SrAu₃Ge in P4/nmm by r2SCAN => per-axis rms displacement of Sr atoms from equilibrium at 0 K 0.048 Å, per-axis rms displacement of Au atoms from equilibrium at 0 K 0.044 Å, per-axis rms displacement of Ge atoms from equilibrium at 0 K 0.043 Å